crystal	space group	theory	result
ordered Ba₁.₇₅Sr₁.₂₅WN₄	No. 4	r2SCAN	closest W–N contact distance 1.87 angstrom; closest Sr–N contact distance 2.54 angstrom; closest Ba–N contact distance 2.68 angstrom
RbKCeCl₆	No. 163	r²SCAN+rVV10	closest Ce–Cl contact distance 2.63 angstrom; closest K–Cl contact distance 3.11 angstrom; closest Rb–Cl contact distance 3.25 angstrom
ordered HfPdCuIn₀.₅Al₀.₅	No. 115	r2SCAN	closest Hf–Pd contact distance 2.70 angstrom; closest Pd–Al contact distance 2.70 angstrom; closest Hf–Cu contact distance 2.71 angstrom; closest Cu–In contact distance 2.81 angstrom
C7H14Cl2O3	Pmn21	r²SCAN+rVV10	closest C–H contact distance 1.08 angstrom; closest C–O contact distance 1.42 angstrom; closest C–Cl contact distance 1.78 angstrom
Ag₆Au₅Sn	No. 71	r2SCAN	NN Ag–Ag separation 2.88 angstrom; closest Ag–Au contact distance 2.89 angstrom; NN Au–Au separation 2.90 angstrom; closest Au–Sn contact distance 2.91 angstrom
CaCrFeP₂	No. 119	r2SCAN	closest Cr–P contact distance 2.32 angstrom; closest Fe–P contact distance 2.32 angstrom; closest Ca–P contact distance 3.13 angstrom
Sr₂Ta₂O₇	No. 227	r2SCAN	closest Ta–O contact distance 1.99 angstrom; closest Sr–O contact distance 2.30 angstrom
ScZr₂Mn	No. 139	r2SCAN	closest Sc–Mn contact distance 3.10 angstrom; NN Zr–Zr separation 3.10 angstrom
Au₈Zn₃In₂	No. 65	r2SCAN	closest Au–Zn contact distance 2.64 angstrom; closest Au–In contact distance 2.85 angstrom
Li₅AgSe₃	No. 15	r2SCAN	closest Li–Se contact distance 2.58 angstrom; closest Ag–Se contact distance 2.67 angstrom
Ta₃Mo	No. 51	r2SCAN	closest Ta–Mo contact distance 2.73 angstrom; NN Ta–Ta separation 2.83 angstrom
ZrAg₂	No. 63	r2SCAN	NN Ag–Ag separation 2.91 angstrom; closest Zr–Ag contact distance 2.93 angstrom
MnPdCuAu	No. 119	r2SCAN	closest Mn–Au contact distance 2.72 angstrom; closest Mn–Pd contact distance 2.72 angstrom; closest Pd–Cu contact distance 2.72 angstrom
LaYCl6	R-3	r²SCAN+rVV10	closest Y–Cl contact distance 2.64 angstrom; closest La–Cl contact distance 2.80 angstrom
BaCrNiAs₂	No. 119	r2SCAN	closest Cr–As contact distance 2.43 angstrom; closest Ni–As contact distance 2.43 angstrom; closest Ba–As contact distance 3.42 angstrom
RbNaCuBr₄	No. 2	r²SCAN+U+rVV10	closest Cu–Br contact distance 2.36 angstrom; closest Na–Br contact distance 2.87 angstrom; closest Rb–Br contact distance 3.44 angstrom
GaBi	No. 225	r²SCAN+rVV10	closest Ga–Bi contact distance 2.95 angstrom
CaIrSn	No. 129	r2SCAN	closest Ir–Sn contact distance 2.69 angstrom; closest Ca–Ir contact distance 3.10 angstrom
BaSr2CoO5	I4/mcm	r²SCAN+U	closest Co–O contact distance 1.79 angstrom; closest Sr–O contact distance 2.48 angstrom; closest Ba–O contact distance 2.83 angstrom
AgZnFeF₆	No. 163	r²SCAN+U	closest Fe–F contact distance 1.95 angstrom; closest Zn–F contact distance 2.03 angstrom; closest Ag–F contact distance 2.46 angstrom
Ni2IrZn3	P-3m1	r2SCAN	closest Ni–Zn contact distance 2.44 angstrom; closest Ir–Zn contact distance 2.53 angstrom
RaSrPo2	R-3m	r²SCAN+rVV10	closest Sr–Po contact distance 3.45 angstrom; closest Ra–Po contact distance 3.64 angstrom
CsNaSn2Br6	R3	r²SCAN+rVV10	closest Sn–Br contact distance 2.77 angstrom; closest Na–Br contact distance 3.01 angstrom; closest Cs–Br contact distance 3.56 angstrom
Li₄AlIrO₆	No. 5	r2SCAN	closest Al–O contact distance 1.90 angstrom; closest Ir–O contact distance 1.96 angstrom; closest Li–O contact distance 2.03 angstrom